BaPd3Au2 (space group P6/mmm); r²SCAN; electronic density of states at the Fermi level N(E<sub>F</sub>): 0.51 per eV per atom
(CNS3Br)(AsF6) (space group P-1); r2SCAN+rVV10 shifted to the HSE06 gap; calculated blueshift of the absorption onset from the bandgap: 0.13 eV; direct absorption onset at α = 10 μm⁻¹: 1.57 eV; 589 nm absorption coefficient due to k-conserving transitions: 0.00 per μm
Bi<sub>2</sub>Ba<sub>2</sub>S<sub>5</sub> (space group C2/m); r2SCAN + spin-orbit coupling (remark: The undoped crystal's own electrons and holes change the coefficient by 10 μV/K or more up to 10¹⁸ per cm³ at 900 K, and the second set's often at heavier doping and lower temperature too. Those values hang on the gap, and on giving electrons and holes the same relaxation time. r2SCAN usually makes a gap too narrow. HSE06 gives these bands a gap of 1.28 eV); number density of carriers of each sign without doping at 600 K: 3.6e+15 cm^-3; number density of carriers of each sign without doping at 900 K: 2.6e+17 cm^-3
MoKCs<sub>2</sub>BrCl<sub>5</sub> (space group I4mm); BEEF-vdW; mean atomic volume: 35 Å3/atom
Zn<sub>3</sub>Ag<sub>2</sub>Nb (space group P4/mmm); r²SCAN; nearest-neighbour Ag–Zn distance: 2.77 Å; nearest-neighbour Nb–Zn distance: 2.83 Å
Pt<sub>3</sub>Ba<sub>2</sub>SbO<sub>12</sub> (space group R-3m); HSE; calculated band gap in one spin channel: 3.28 eV
Au<sub>2</sub>Pt<sub>7</sub>Sr<sub>3</sub> (space group C2/m), Au-site Cd (CdAu), 1 in 6; BEEF-vdW; mean density of states in a window of roughly ±0.4 eV centred on E<sub>F</sub>: 0.511 states/eV per atom
Ta<sub>2</sub>SnMg<sub>2</sub>O<sub>8</sub> (space group C2/c); r²SCAN; electron mass 31° off the ab-plane normal: 7.5 m_e; electron mass 17° off the [10−1] direction: 8.5 m_e; effective electron mass in the b direction: 11 m_e
SrCaYBiO6 (space group P-1); r²SCAN; highest polar longitudinal optical phonon frequency: 665 cm^-1
wurtzite-derived Mg<sub>2</sub>PN<sub>3</sub>, N-site O (ON), site 8b at 0.14 0.2 0.55, in the growth that favours it most; r2SCAN with HSE06 band edges; defect formation energy ΔH<sub>D</sub>,q (q = -1, E<sub>F</sub> = E<sub>V</sub>): 5.39 eV
TiLaRbO<sub>4</sub> (space group P4/nmm); r²SCAN; electric field gradient (EFG) V<sub>zz</sub> at rubidium nuclei: 5.16 ×10²¹ V/m²; EFG asymmetry (Rb): 0.00; magnitude of C<sub>Q</sub>(Rb): 16.7 MHz; highest ν<sub>NQR</sub>(Rb): 8.33 MHz; electric field gradient (EFG) V<sub>zz</sub> at lanthanum nuclei: -15.6 ×10²¹ V/m²; EFG asymmetry (La): 0.00
Pa<sub>3</sub>LiCs<sub>3</sub>Se<sub>8</sub> (space group R-3m); r2SCAN+rVV10; on-site magnetic moment m_Pa: 0.95 μ_B
Ti<sub>4</sub>CdCu<sub>3</sub>O<sub>12</sub> (space group Im-3), at 300 K; r²SCAN; frequency at 50% cumulative lattice thermal conductivity for 100 nm grains: 186 cm^-1; frequency at 90% cumulative lattice thermal conductivity for 100 nm grains: 329 cm^-1
IrBa<sub>3</sub>O<sub>6</sub> (space group C2/m); r²SCAN; formation energy: -2.2 eV atom⁻¹
amorphous Si60Al40 oxynitride with 31% N; r²SCAN (remark: a learned potential made the glass); static dielectric constant: 7.019
Ag3GeO4 (space group P-43n); r²SCAN; interband imaginary permittivity ε″ at 3 eV: 1.6; interband imaginary permittivity ε″ at 5 eV: 2.4